## thallium nickel technetium oxide TlNiTc2O8 (C2/m)
r²SCAN+U results
DOS(E_F): 0.33 per eV per atom